compound & space group & system & theory & remark & result \\
\hline
SrHCl & P4/nmm & - & r²SCAN & - & isochoric heat capacity (50 K) 18.3 J/(mol K); isochoric heat capacity (100 K) 36.9 J/(mol K); isochoric heat capacity (200 K) 48.0 J/(mol K); isochoric heat capacity (298 K) 54.9 J/(mol K); isochoric heat capacity (600 K) 66.9 J/(mol K); isochoric heat capacity (1000 K) 71.7 J/(mol K) \\
Sr$_{14}$Al$_8$Bi$_3$ & R$\bar{3}$ & - & r²SCAN & - & energy above hull 0.0 meV/atom; cohesive energy 2.95 eV/atom; states at Fermi level 0.30 per eV per atom; unenhanced Sommerfeld coefficient 17.5 mJ/(mol K²); density 3.94 g/cm³; formation energy with spin-orbit coupling -0.516 eV/atom \\
Hg$_2$Cd & I4/mmm & - & r²SCAN & - & energy above hull 8 meV/atom; cohesive energy 0.66 eV/atom; states at Fermi level 0.28 per eV per atom; unenhanced Sommerfeld coefficient 1.95 mJ/(mol K²); density 11.92 g/cm³; formation energy with spin-orbit coupling -0.017 eV/atom \\
LaCuTe$_2$ & P2$_1$/c & - & r2SCAN+rVV10 & - & vibrational entropy (50 K) 29.6 J/(mol K); vibrational entropy (100 K) 76.8 J/(mol K); vibrational entropy (200 K) 138.8 J/(mol K); vibrational entropy (298 K) 177.2 J/(mol K); vibrational entropy (600 K) 246.0 J/(mol K); vibrational entropy (1000 K) 296.8 J/(mol K) \\
Ca$_2$MnAs$_2$ & Ibam & - & r²SCAN & - & isochoric heat capacity (50 K) 36.5 J/(mol K); isochoric heat capacity (100 K) 82.0 J/(mol K); isochoric heat capacity (200 K) 111.0 J/(mol K); isochoric heat capacity (298 K) 118.0 J/(mol K); isochoric heat capacity (600 K) 123.0 J/(mol K); isochoric heat capacity (1000 K) 124.0 J/(mol K) \\
LaMgPdCu & R3m & - & r²SCAN & - & energy above hull 51 meV/atom; cohesive energy 3.87 eV/atom; states at Fermi level 0.53 per eV per atom; unenhanced Sommerfeld coefficient 5.00 mJ/(mol K²); density 6.43 g/cm³ \\
CoNi$_5$(001) surface & P2/m & 18.0 Å slab & PBEsol+DMFT & - & electronic heat capacity coefficient γ 144.78 mJ/(mol K²) \\
Ga$_5$Sb$_{57}$Se$_{38}$ glass & - & - & r2SCAN+rVV10 & a learned potential made the glass & vibrational entropy at 300 K 5.46 k_B per atom; zero-point energy 21.2 meV/atom \\
ZrCo$_4$Au & F$\bar{4}$3m & - & r²SCAN & - & energy above hull 46 meV/atom; cohesive energy 4.86 eV/atom; states at Fermi level 1.01 per eV per atom; unenhanced Sommerfeld coefficient 14.34 mJ/(mol K²); density 10.79 g/cm³; formation energy with spin-orbit coupling -0.202 eV/atom \\
ZnNi$_4$O$_8$ & R$\bar{3}$m & - & r²SCAN & - & energy above hull 31 meV/atom; cohesive energy 4.36 eV/atom; states at Fermi level 0.04 per eV per atom; unenhanced Sommerfeld coefficient 1.3 mJ/(mol K²); density 5.23 g/cm³ \\
54HfO$_2$·22.6La$_2$O$_3$·18.2Al$_2$O$_3$·5.1Ta$_2$O$_5$ glass & - & - & r2SCAN+rVV10 & a learned potential made the glass & vibrational entropy at 300 K 2.49 k_B per atom; zero-point energy 67.9 meV/atom \\
TiAgPtAl & I$\bar{4}$m2 & - & PBEsol+DMFT & - & electronic heat capacity coefficient γ 4.660 mJ/(mol K²) \\
V3N2 & Pmn21 & - & PBEsol, harmonic, at constant volume & - & harmonic heat capacity at 298 K by PBEsol 91.0 J/(mol K) \\
HfPo & P63/mmc & - & r²SCAN & - & energy above hull 362 meV/atom; cohesive energy 4.44 eV/atom; states at Fermi level 0.28 per eV per atom; unenhanced Sommerfeld coefficient 1.30 mJ/(mol K²); density 12.68 g/cm³; formation energy with spin-orbit coupling -0.056 eV/atom \\
CaHf$_5$N$_6$ & C2/m & - & r²SCAN & - & energy above hull 28 meV/atom; cohesive energy 7.08 eV/atom; states at Fermi level 0.24 per eV per atom; unenhanced Sommerfeld coefficient 6.7 mJ/(mol K²); density 11.84 g/cm³; formation energy with spin-orbit coupling -1.857 eV/atom \\
NaCl-type PaP & - & - & r²SCAN & - & energy above hull 0.0 meV/atom; cohesive energy 6.34 eV/atom; states at Fermi level 0.81 per eV per atom; unenhanced Sommerfeld coefficient 3.82 mJ/(mol K²); density 9.82 g/cm³; formation energy with spin-orbit coupling -1.496 eV/atom \\